Simulation summary

| compound | symmetry | method | remark | total spin moment [μB per formula unit] |
|---|---|---|---|---|
| YRuIr | Imma, no. 74 | r²SCAN | - | 0.31 |
| Sc3Ga | Immm, no. 71 | r²SCAN | - | 0.00 |
| BaNb2WSe6 | P-62m, no. 189 | HSE06 | - | 0.00 |
| RbNiO2 | C2/m, no. 12 | r²SCAN+U | the magnetic order is undecided | 1.0 |
| Ti2Co3Ni2Al3 | P4mm, no. 99 | GGA-PBEsol | doubtful: the run may have ended in a false, metastable or unconverged electronic or spin state | 0.00 |
| YbCoH3 | Pm-3m, no. 221 | r²SCAN | - | 0.00 |
| FeCuAsI | C2/m | r²SCAN+rVV10 | the magnetic order is undecided | 2.49 |
| Fe5Co6Al | Immm, no. 71 | r²SCAN | - | 24.81 |
| Na6BiTaO8 | P2, no. 3 | HSE06 | - | 0.00 |
| HoCoC | P4_2/mmc, no. 131 | GGA-PBEsol | other calculations of this phase find no net moment | 4.27 |
| LaSbSe | C2/m, no. 12 | r²SCAN+rVV10 | - | 0.00 |
| tetragonal Mn2Sb | - | BEEF-vdW | - | 1.04 |
| Sr7Cu16VSi8Se32 | P1, no. 1 | r²SCANh | the magnetic order is undecided | 3.00 |
| Cs2AgH3 | C2/m, no. 12 | r²SCAN | - | 0.00 |
| Co6ZnGa5 | Cmmm, no. 65 | r²SCAN | - | 0.00 |
| Ba9Nb10O30 | P-1, no. 2 | r²SCAN | - | 0.00 |
| Fe2CoPtNi4 | Pmmm, no. 47 | GGA-PBEsol | another spin order may be lower | 10.37 |
| Na5Mn4AlO10 | C2/m, no. 12 | r²SCAN+U+rVV10 | - | 0.00 |
| Tl3WF6 | C2/m, no. 12 | r²SCAN+U | - | 3.0 |
| MgSi10B2O24 | Cm, no. 8 | r²SCAN | - | 0.00 |
| KNaPaF6 | P-3, no. 147 | r²SCAN | - | 0.00 |
| Rb2NaMnF6 | I4/mmm, no. 139 | r²SCAN+U+rVV10 | the magnetic order is undecided | 4.0 |
| Ge2IrO6 | P2_1/c, no. 14 | r²SCAN | - | 0.00 |
| γ-TiAl | P4/mmm | revTPSS | - | 0.00 |
| Nb2MoCN2 | Amm2, no. 38 | GGA-PBEsol | - | 0.00 |
| CoPt4Ni4 | I4/mmm | GGA-PBEsol | another spin order may be lower | 6.00 |
| CsCoPdF6 | Imma, no. 74 | r²SCAN+U | - | 0.00 |
| Zr(CN2)2 | P4/nbm | r²SCAN+rVV10 | - | 0.00 |
| FeCuGe | P4/nmm, no. 129 | r²SCAN | - | 2.29 |
| KNaTa2O6 | Fm-3m, no. 225 | r²SCAN | - | 0.00 |
| CeNi2Al3 | P6/mmm, no. 191 | HSE06+D3 | in its own antiferromagnetic order | 0.00 |
| BiBr3 | Cmcm, no. 63 | HSE06+D3 | - | 0.00 |